DFT results

COTe (R3m)
functional: DFT (LDA)
bulk modulus B: 11 GPa

IrAsTe (P213)
functional: DFT-PBEsol
bulk modulus B: 158 GPa

BeCdGe2As4 (I-42m)
functional: r2SCAN+rVV10
bulk modulus B: 70 GPa

monoclinic Y₆C₃Se₂ (C2/m, monoclinic)
functional: DFT (r2SCAN)
bulk modulus B: 86 GPa

monoclinic Ba₅LaO₆ (C2/m, monoclinic)
functional: DFT (r2SCAN)
bulk modulus B: 81 GPa

orthorhombic ZrTi₂Cr₃Ge₃ (Amm2, orthorhombic)
functional: DFT (r2SCAN)
bulk modulus B: 121 GPa

Sc5Te (Cm)
functional: DFT (r2SCAN)
bulk modulus B: 59 GPa

tetragonal Ti₂CuGa₅ (P4/mmm, tetragonal)
functional: DFT (r2SCAN)
bulk modulus B: 121 GPa

orthorhombic K₂NaGaAs₂ (Ibam, orthorhombic)
functional: r2SCAN+rVV10
bulk modulus B: 26 GPa

monoclinic VMo₂NbSe₈ (P2/m, monoclinic)
functional: PET-OMAD-S (machine-learned potential)
bulk modulus B: 89 GPa

orthorhombic Tb₂ReB₆ (Pbam, orthorhombic)
functional: DFT (r2SCAN)
bulk modulus B: 213 GPa

Zr3Zn2Al4 (C2/m)
functional: DFT (r2SCAN)
bulk modulus B: 116 GPa

monoclinic ZnAl₃ (C2/m, monoclinic)
functional: PET-MAD-S 1.6 (machine-learned potential)
bulk modulus B: 75 GPa

monoclinic LiAs (P2₁/c, monoclinic)
functional: r2SCAN+rVV10
bulk modulus B: 37 GPa

rhombohedral NiPtO₃ (R-3, rhombohedral)
functional: r2SCAN+U
bulk modulus B: 203 GPa

Y3Ag2Zn9 (Immm)
functional: DFT (r2SCAN)
bulk modulus B: 87 GPa

tetragonal Y₆MgZn (I4/mmm, tetragonal)
functional: DFT (r2SCAN)
bulk modulus B: 44 GPa

chalcopyrite BeSnP₂
functional: r2SCAN+rVV10
bulk modulus B: 81 GPa

tetragonal VTcO₄ (I4₁md, tetragonal), without spin polarization
functional: r2SCAN+U
bulk modulus B: 273 GPa

rhombohedral CsRb₂Na₃Sb₂ (R-3m, rhombohedral)
functional: MACE-MPA-0 (machine-learned potential)
bulk modulus B: 12 GPa

orthorhombic Ga₃Al₅ (Fmmm, orthorhombic)
functional: DFT (r2SCAN)
bulk modulus B: 78 GPa

trigonal Fe₂Co₃Ga (P-3m1, trigonal)
functional: DFT (r2SCAN)
bulk modulus B: 208 GPa

tetragonal YTi₂Co₂ (I4/mmm, tetragonal)
functional: DFT (r2SCAN)
bulk modulus B: 129 GPa

orthorhombic CoSn₃ (Cmmm, orthorhombic)
functional: DFT (r2SCAN)
bulk modulus B: 70 GPa